Calculated properties

At the optB88-vdW level, rock-salt tantalum(IV) carbide shows a unit-cell volume of 89.26 Å³ and a number of atoms in the cell of 8.
According to PBE+D3, Ba3Zn3As2TeO14 (P321) has a unit-cell volume (Z = 1) of 363.1 Å³ and a volume per atom of 15.79 Å³.
At the r2SCAN meta-GGA level, Cu3AsTe4 (P-43m, #215) shows a unit-cell volume of 212.3 Å³ and a number of formula units Z of 1.
At the r2SCAN meta-GGA level, Fe2Co3Ga (P-3m1) shows a unit-cell volume of 137.0 Å³ and a number of formula units Z of 2.
According to SevenNet-l3i5 (machine-learned potential), the Mo-Pd-Rh compound MoPd3Rh5 (Imm2, #44) has a unit-cell volume of 266.8 Å³ and a number of formula units Z of 2.
At the PET-OMAD-S (machine-learned potential) level, Cd5Se4Te (I-4m2, #119) shows a unit-cell volume of 586.1 Å³ and a number of formula units Z of 2.
According to r2SCAN meta-GGA, the Mn-Ru-Al compound MnRuAl (P4mm, #99) has a unit-cell volume (6 atoms) of 81.84 Å³ and a volume per atom of 13.64 Å³.
According to r2SCAN meta-GGA, TiPdAgIn (F-43m) has a unit-cell volume of 273.3 Å³, a number of formula units Z of 4 and a volume per atom of 17.08 Å³.
According to PET-MAD-S 1.6 (machine-learned potential), Nb4TaC3N2 (Amm2, #38) has a unit-cell volume (20 atoms) of 226.5 Å³.
According to GFN1-xTB (tight binding), indium gallium aluminum phosphide (InGaAl3P5) (Imm2, #44) has a unit-cell volume of 450.6 Å³ and a number of formula units Z of 2.
At the MACE-MPA-0 (a learned potential that was trained on PBE), at its own relaxed structure and not DFT's level, rutile TiO2 (P42/mnm) shows a unit-cell volume (6 atoms) of 64.08 Å³ and a volume per atom of 10.68 Å³.
According to DFT (PBE), samarium iron silicide (Sm3Fe4Si4) (Immm, #71) has a unit-cell volume of 376.0 Å³ and a number of formula units Z of 2.